Calculated properties

r²SCAN predicts that Ba2CuAl7 in P-4m2, no. 115 has a field gradient Vzz (Ba) of -2.85 ×10²¹ V/m², a field gradient's asymmetry (Ba) of 0.72, a quadrupole coupling size (Ba) of 16.3 MHz, a highest NQR line (Ba) of 8.82 MHz, a field gradient Vzz (Cu) of -1.38 ×10²¹ V/m² and a field gradient's asymmetry (Cu) of 0.00.
r²SCAN gives YNb2Ru2 in I4/mmm, no. 139 a field gradient Vzz (Y) of 2.78 ×10²¹ V/m², a field gradient's asymmetry (Y) of 0.00, a field gradient Vzz (Nb) of 9.12 ×10²¹ V/m², a field gradient's asymmetry (Nb) of 0.00, a quadrupole coupling size (Nb) of 70.6 MHz and a highest NQR line (Nb) of 11.8 MHz.
r²SCAN+U predicts that Ac2AlVO6 in C2/m, no. 12 has a field gradient Vzz (V) of -7.84 ×10²¹ V/m², a field gradient's asymmetry (V) of 0.01, a quadrupole coupling size (V) of 9.86 MHz and a highest NQR line (V) of 2.11 MHz.
r²SCAN+rVV10 gives KLaSnSe4 in P21 a field gradient Vzz (K) of 0.64 ×10²¹ V/m², a field gradient's asymmetry (K) of 0.24, a quadrupole coupling size (K) of 0.928 MHz, a highest NQR line (K) of 0.468 MHz, a field gradient Vzz (La) of -6.29 ×10²¹ V/m² and a field gradient's asymmetry (La) of 0.26.
r²SCAN gives NaBi(SeO4)2 in C2/m a field gradient Vzz (Na) of -1.03 ×10²¹ V/m², a field gradient's asymmetry (Na) of 0.37, a quadrupole coupling size (Na) of 2.59 MHz, a highest NQR line (Na) of 1.32 MHz, a field gradient Vzz (Bi) of 4.82 ×10²¹ V/m² and a field gradient's asymmetry (Bi) of 0.79.
r²SCAN+rVV10 predicts that KCrSnTe3 in P21/m, no. 11 has a field gradient Vzz (K) of -1.64 ×10²¹ V/m², a field gradient's asymmetry (K) of 0.49, a quadrupole coupling size (K) of 2.40 MHz, a highest NQR line (K) of 1.25 MHz, a field gradient Vzz (Cr) of 0.61 ×10²¹ V/m² and a field gradient's asymmetry (Cr) of 0.03.
r²SCAN+rVV10 predicts that C13H10FNO in P21, no. 4 has a field gradient Vzz (O) of -15.3 ×10²¹ V/m², a field gradient's asymmetry (O) of 0.26, a quadrupole coupling size (O) of 9.49 MHz, a highest NQR line (O) of 2.81 MHz, a field gradient Vzz (N) of -7.11 ×10²¹ V/m² and a field gradient's asymmetry (N) of 0.26.
r²SCAN predicts that La2TiPt4Si3 in P-4m2, no. 115 has a field gradient Vzz (La) of 8.64 ×10²¹ V/m², a field gradient's asymmetry (La) of 0.21, a quadrupole coupling size (La) of 43.0 MHz, a highest NQR line (La) of 9.18 MHz, a field gradient Vzz (Ti) of 2.64 ×10²¹ V/m² and a field gradient's asymmetry (Ti) of 0.00.
r²SCAN gives Fe4Co8GaSi3 in R-3m a field gradient Vzz (Ga) of 0.90 ×10²¹ V/m², a field gradient's asymmetry (Ga) of 0.00, a quadrupole coupling size (Ga) of 3.73 MHz and a highest NQR line (Ga) of 1.86 MHz.
r²SCAN predicts that V2Ru5Rh in I4/mmm, no. 139 has a field gradient Vzz (V) of 0.94 ×10²¹ V/m², a field gradient's asymmetry (V) of 0.43, a quadrupole coupling size (V) of 1.18 MHz, a highest NQR line (V) of 0.249 MHz, a field gradient Vzz (Rh) of -1.88 ×10²¹ V/m² and a field gradient's asymmetry (Rh) of 0.00.
r²SCAN gives YPtAl4Ge2 in R-3m, no. 166 a field gradient Vzz (Y) of 1.05 ×10²¹ V/m², a field gradient's asymmetry (Y) of 0.00, a field gradient Vzz (Ge) of -2.32 ×10²¹ V/m², a field gradient's asymmetry (Ge) of 0.00, a quadrupole coupling size (Ge) of 11.0 MHz and a highest NQR line (Ge) of 1.83 MHz.
r²SCAN+rVV10 predicts that La4PS3 in Pm-3m, no. 221 has a field gradient Vzz (P) of 0.00 ×10²¹ V/m², a field gradient Vzz (S) of 0.56 ×10²¹ V/m², a field gradient's asymmetry (S) of 0.00, a quadrupole coupling size (S) of 0.943 MHz and a highest NQR line (S) of 0.472 MHz.
r²SCAN gives ordered Sn0.5Ge0.25Si0.25 in I-42d, no. 122 a field gradient Vzz (Si) of 0.013 ×10²¹ V/m² and a field gradient's asymmetry (Si) of 0.00.
r²SCAN gives La2Au5Al8Si2 in Cmmm, no. 65 a field gradient Vzz (La) of 5.80 ×10²¹ V/m², a quadrupole coupling size (La) of 28.9 MHz, a highest NQR line (La) of 6.19 MHz, a field gradient Vzz (Si) of 3.03 ×10²¹ V/m² and a field gradient's asymmetry (Si) of 0.19.
r²SCAN gives Nb2Fe3Sn in P63/mmc, no. 194 a field gradient Vzz (Sn) of -2.25 ×10²¹ V/m² and a field gradient's asymmetry (Sn) of 0.00.
r²SCAN+rVV10 predicts that Cs2LiScI6 in P-3m1, no. 164 has a field gradient Vzz (Cs) of 2.04 ×10²¹ V/m², a field gradient's asymmetry (Cs) of 0.00, a quadrupole coupling size (Cs) of 0.169 MHz, a highest NQR line (Cs) of 0.036 MHz, a field gradient Vzz (Li) of 0.015 ×10²¹ V/m² and a field gradient's asymmetry (Li) of 0.00.